Computed values

Calculations on the CrB-type vanadium monoboride(001) surface (VB-terminated, with VB beneath) with r2SCAN yield an outward displacement of the outermost V atoms relative to the slab centre of -0.07 Å and an outward displacement of the outermost B atoms relative to the slab centre of -0.05 Å.
With r2SCAN, we obtain for aluminium tantalate (AlTaO4) [#13] an energy released upon reaction with solid Ni of 0.00 eV per Ni atom and a first-stage gravimetric Ni uptake capacity of 0.0 %.
Calculations on S5Sc4Se [#12] with r2SCAN yield a Se-site Vzz of -5.53 ×10²¹ V/m² and an electric field gradient asymmetry η at the selenium nucleus of 0.83.
With r2SCAN with HSE06 band edges, we obtain for the La_Cu defect in Cu3La3Sb4 [#220] (at the defect's most favorable μ limit) (remark: further charges may be stable) a formation energy E_f of the defect with charge +2 for a Fermi level at the top of the valence band of 4.76 eV.